DFT results

We ran r2SCAN on ZrPd<sub>8</sub> (space group I4/mmm, tetragonal) and found that its cell volume is 277.4 Å³, its number of atoms in the cell is 18 and its volume per atom is 15.41 Å³. When LiPF<sub>6</sub> (space group R-3, rhombohedral) is calculated with PBEsol, the volume of the conventional unit cell (hexagonal axes) is 253.3 Å³ and the number of formula units Z is 3. When ordered Cs<sub>0.5</sub>Na<sub>0.5</sub>SnCl<sub>3</sub> (space group R3, rhombohedral) is calculated with PET-MAD-S 1.6 (machine-learned potential), the unit cell volume (hexagonal axes, 30 atoms) is 997.3 Å³ and the volume per atom is 33.24 Å³. We ran PBEsol on SrSiVSbO<sub>8</sub> (space group P3, trigonal) and found that its cell volume is 155.3 Å³ and its number of formula units Z is 1. We ran PBE on A15 Zr<sub>3</sub>Au (space group Pm-3n, cubic) and found that its unit cell volume (Z = 2) is 168.4 Å³ and its volume per atom is 21.05 Å³. We ran PBEsol on In<sub>2</sub>Ga<sub>4</sub>AlSb<sub>7</sub> (space group Imm2, orthorhombic) and found that its unit-cell volume (28 atoms) is 848.6 Å³. When La<sub>3</sub>YSb<sub>4</sub> (space group Cmmm, orthorhombic) is calculated with PBEsol, the cell volume V (16 atoms) is 517.2 Å³. We ran MACE-MPA-0 (machine-learned potential) on Hf<sub>4</sub>Al<sub>2</sub>CO (space group P-3m1, trigonal) and found that its unit cell volume is 128.5 Å³ and its number of formula units Z is 1. We ran rVV10 on C<sub>6</sub>H<sub>9</sub>BrN<sub>2</sub>S<sub>2</sub> (space group C2/c, monoclinic) and found that its conventional cell volume is 1810 Å³ and its number of atoms in the cell is 160. When Li<sub>2</sub>CuSn (space group F-43m, cubic) is calculated with rVV10, the cell volume is 256.7 Å³ and the number of atoms in the cell is 16. When B3 ZnO is calculated with SCAN, the volume of the conventional unit cell is 94.36 Å³ and the number of atoms in the cell is 8. When La<sub>4</sub>SnSbTe<sub>2</sub> (space group P2/m, monoclinic) is calculated with BEEF-vdW, the cell volume is 284.4 Å³ and the number of atoms in the cell is 8. When TlLaO<sub>3</sub> (space group P6<sub>3</sub>cm, hexagonal) is calculated with r2SCAN, the conventional cell volume (Z = 6) is 497.4 Å³. When HfFeAl5 (space group P4/mmm) is calculated with rMS-RPBEl, the unit cell volume (Z = 1) is 112.7 Å³ and the volume per atom is 16.10 Å³. When Heusler ZrCu<sub>2</sub>Al (space group Fm-3m, cubic) is calculated with LDA, the volume of the conventional unit cell (16 atoms) is 228.2 Å³. We ran PET-MAD-S 1.6 (machine-learned potential) on Zr<sub>2</sub>Ti<sub>4</sub>NbN<sub>7</sub> (space group R-3m, rhombohedral) and found that its unit cell volume (hexagonal axes, Z = 3) is 439.2 Å³.